Simulation summary

CaSiP2 [Fdd2]
functional: r2SCAN meta-GGA
volume of the conventional unit cell (32 atoms): 697.3 Å³
volume per atom: 21.79 Å³

Zn3V2O8 [P-1]
functional: r2SCAN meta-GGA
conventional cell volume: 159.9 Å³
number of formula units Z: 1

Li2ZnGe [F-43m]
functional: DFT (PBEsol)
volume of the conventional unit cell: 224.0 Å³
number of formula units Z: 4
volume per atom: 14.00 Å³

Y3MnAl3Si2 [P-62m]
functional: SevenNet-0 (machine-learned potential)
cell volume (Z = 1): 172.9 Å³

Th2BiO2I [P4mm]
functional: r2SCAN meta-GGA
remark: doubtful: it relaxed to a cell whose proportions differ from the given one's by over 8%
unit cell volume (6 atoms): 153.8 Å³

ZnSnBi2 [I-42d]
functional: HSE06 hybrid DFT
conventional cell volume: 557.0 Å³
number of atoms in the cell: 16

LiCeZr2N4 [Cmcm]
functional: r2SCAN meta-GGA
unit cell volume: 391.0 Å³
number of atoms in the cell: 32

In4GaAs5 [Imm2]
functional: SOGGA11
conventional cell volume: 553.0 Å³
number of formula units Z: 2

CdMg4STe4 [Imm2]
functional: MACE-MPA-0 (machine-learned potential)
unit cell volume: 650.3 Å³
number of formula units Z: 2

L21 ZrCu2Al
functional: EAM (force field)
conventional cell volume: 243.7 Å³
number of atoms in the cell: 16

zinc-blende AlAs [F-43m]
functional: DFT-LDA
cell volume (8 atoms): 178.3 Å³
volume per atom: 22.29 Å³

HgAl2Se4 [Fd-3m]
functional: r2SCAN meta-GGA
conventional cell volume (Z = 8): 1291 Å³

hcp Ta [P63/mmc]
functional: DFT (PBE)
unit cell volume: 37.48 Å³
number of atoms in the cell: 2
volume per atom: 18.74 Å³

Li4CrSbO6 [C2]
functional: r²SCAN+U
unit-cell volume (Z = 2): 219.6 Å³

Au3AsTe4 [I-42m]
functional: DFT (PBEsol)
unit cell volume: 480.0 Å³
number of atoms in the cell: 16
volume per atom: 30.00 Å³

Cd3Lu4Ga [P4/mmm]
functional: r2SCAN meta-GGA
cell volume (Z = 1): 187.5 Å³
volume per atom: 23.43 Å³

Ca3SiO [Imma]
functional: r2SCAN meta-GGA
conventional cell volume: 414.7 Å³
number of formula units Z: 4

B5N4Sb [Imm2]
functional: GFN1-xTB (tight binding)
cell volume V (20 atoms): 158.6 Å³

Ca2AgAl4Si3 [P-4m2]
functional: r2SCAN meta-GGA
cell volume V: 196.9 Å³
number of atoms in the cell: 10

Zr2CdC [P63/mmc]
functional: r2SCAN meta-GGA
unit cell volume: 147.0 Å³
number of atoms in the cell: 8
volume per atom: 18.37 Å³

BeZn3S3Se [R3m]
functional: AM05
unit-cell volume (hexagonal axes, Z = 3): 452.6 Å³

Co2Ag [I4/mmm]
functional: DFT (PBEsol)
unit cell volume: 75.47 Å³
number of atoms in the cell: 6

Sr2Si [Pnma]
functional: DFT (PBEsol)
conventional cell volume: 383.7 Å³
number of atoms in the cell: 12
volume per atom: 31.98 Å³

K2SrAu4 [R-3m]
functional: r²SCAN+rVV10
cell volume V (hexagonal axes): 704.3 Å³
number of formula units Z: 3

Hf2N2S [P-3m1]
functional: r²SCAN+rVV10
unit-cell volume: 70.60 Å³
number of atoms in the cell: 5

chalcopyrite ZnSnP2 [I-42d]
functional: r2SCAN meta-GGA
unit cell volume (Z = 4): 361.0 Å³

Co5PdNi2 [R3m]
functional: DFT (PBEsol)
volume of the unit cell (hexagonal axes): 265.3 Å³
number of formula units Z: 3
volume per atom: 11.05 Å³

C18H10F2N2Te4 [P-1]
functional: rVV10
conventional cell volume (36 atoms): 449.3 Å³
volume per atom: 12.48 Å³

NaInTe2 [I4/mcm]
functional: DFT (PBE)
unit cell volume (16 atoms): 512.1 Å³
volume per atom: 32.01 Å³

ZrNi4In [F-43m]
functional: r2SCAN meta-GGA
unit cell volume: 323.0 Å³
number of atoms in the cell: 24

TaO2(ClO2) [C2/m]
functional: r²SCAN+rVV10
cell volume V: 352.6 Å³
number of formula units Z: 4

In4P2AsSb [R3m]
functional: r2SCAN meta-GGA
cell volume (hexagonal axes): 687.8 Å³
number of atoms in the cell: 24